Computed values

crystal, symmetry, system, method, remark, result
ZrMo2O8, C2/m, "O vacancy, site 4i at 0.16 0 0.28", DD-RSH-CAM, further charges may be stable, (2+/+) thermodynamic transition level above the valence band edge 4.24 eV; (2+/+) thermodynamic transition level below the conduction band edge 1.68 eV
Bi2GeS4, "R-3m, no. 166", "S-site vacancy (V_S), 6c position, (x, y, z) = (0, 0, 0.13)", r2SCAN+rVV10 with HSE06 band edges, "further charges may be stable; By its imaginary polar vibration the perfect crystal would distort at 0 K, and these numbers are for the undistorted form", (2+/0) thermodynamic transition level above the valence band edge 1.07 eV; (2+/0) thermodynamic transition level below the conduction band edge 0.15 eV